Computed values

Compound  Space group  Theory  Remark  Total magnetic moment [μB per formula unit]
K4YSb3Te8  P4332  r²SCAN+rVV10  -  0.00
MnPdGe4  I4/mcm  PBE  -  0.00
Pd5Au2O8  Immm  r2SCAN  -  0.00
MnSnVO6  Pbcn  r²SCAN+U+rVV10  the magnetic order is undecided  1.00
MnCoB3  Cmcm  PBE  other calculations of this phase find no net moment  1.82
Sr2FeNbO6  P4/mmm  LDA  other calculations of this phase find no net moment  3.61
CoSnO4  P-1  r²SCAN+U+rVV10  -  0.00
RaVSe3  Cmc21  r²SCAN+rVV10  -  1.0
Na2Ti12O25  P1  r²SCAN+U  -  0.00
In2VO4(AsO4)  Pmmn  r2SCAN  -  0.00
Fe2Pt3Al  Cmmm  rVV10+SOC  -  6.18
Sc3BeN  Pm-3m  r²SCAN+rVV10  -  0.00